First-principles data

DFT (r2SCAN) gives tetragonal Ba3Ca5 (space group P4mm) a nearest neighbours (Ca–Ca) of 3.86 Å and a nearest neighbours (Ba–Ba) of 4.22 Å.
DFT (r2SCAN) predicts that monoclinic La5Y2In4 (space group P2/m) has a nearest neighbours (Y–In) of 3.18 Å, a nearest neighbours (La–Y) of 3.38 Å and a nearest neighbours (La–In) of 3.41 Å.
DFT (r2SCAN) predicts that tetragonal Zr2TcTl (space group P4/mmm) has a nearest neighbours (Zr–Tc) of 2.83 Å and a nearest neighbours (Zr–Tl) of 3.15 Å.
r2SCAN+U predicts that rhombohedral UCmO4 (space group R-3m) has a nearest neighbours (U–O) of 2.14 Å and a nearest neighbours (Cm–O) of 2.44 Å.
r2SCAN+U predicts that monoclinic KCuVCl5 (space group C2/c) has a nearest neighbours (Cu–Cl) of 2.29 Å, a nearest neighbours (V–Cl) of 2.39 Å and a nearest neighbours (K–Cl) of 3.06 Å.
r2SCAN+rVV10 predicts that Am2Se2S (space group Cmcm) has a nearest neighbours (Am–S) of 2.69 Å and a nearest neighbours (Am–Se) of 2.88 Å.
DFT (r2SCAN) predicts that tetragonal Zr5Cu4Zn (space group P4/mmm) has a nearest neighbours (Zr–Cu) of 2.80 Å and a nearest neighbours (Zr–Zn) of 2.87 Å.
r2SCAN+U gives CsRbUCl6 (space group P-31c) a nearest neighbours (U–Cl) of 2.64 Å, a nearest neighbours (Rb–Cl) of 3.34 Å and a nearest neighbours (Cs–Cl) of 3.52 Å.
r2SCAN+rVV10 predicts that tetragonal Ba2PdBi5 (space group I4mm) has a nearest neighbours (Pd–Bi) of 2.76 Å and a nearest neighbours (Ba–Bi) of 3.60 Å.
DFT (r2SCAN) predicts that MoCr2Ni9 (space group P4/mmm) has a nearest neighbours (Cr–Ni) of 2.47 Å, a nearest neighbours (Mo–Ni) of 2.51 Å and a nearest neighbours (Ni–Ni) of 2.51 Å.
DFT (r2SCAN) gives cubic Rh2CuGe (space group Fm-3m) a nearest neighbours (Rh–Cu) of 2.57 Å and a nearest neighbours (Rh–Ge) of 2.57 Å.
r2SCAN+rVV10 predicts that rhombohedral La8Bi3AsTe4 (space group R-3m) has a nearest neighbours (La–As) of 3.11 Å, a nearest neighbours (La–Bi) of 3.24 Å and a nearest neighbours (La–Te) of 3.25 Å.
DFT (r2SCAN) predicts that cubic Sr2BiNbO6 (space group Pn-3) has a nearest neighbours (Nb–O) of 1.99 Å, a nearest neighbours (Bi–O) of 2.33 Å and a nearest neighbours (Sr–O) of 2.50 Å.
DFT (r2SCAN) predicts that monoclinic CsRbCuF6 (space group C2) has a nearest neighbours (Cu–F) of 1.76 Å, a nearest neighbours (Rb–F) of 2.70 Å and a nearest neighbours (Cs–F) of 2.96 Å.
DFT (r2SCAN) gives tetragonal Rh2NbGa (space group P4/mmm) a nearest neighbours (Rh–Ga) of 2.58 Å and a nearest neighbours (Rh–Nb) of 2.80 Å.
DFT (r2SCAN) gives tetragonal Sr2Au3Zn4Bi (space group P-4m2) a nearest neighbours (Au–Zn) of 2.52 Å, a nearest neighbours (Zn–Bi) of 2.79 Å and a nearest neighbours (Sr–Zn) of 3.42 Å.